Computed values

## NbCs3Cl7 [P4/mbm, no. 127]
r2SCAN+rVV10 results
hole mass (along c): 6.5 m_e

## MnLa4Si3O13 [P6_3, no. 173]
r2SCAN+U results
hole mass (in the ab plane): 34 m_e
hole mass (along c): 17 m_e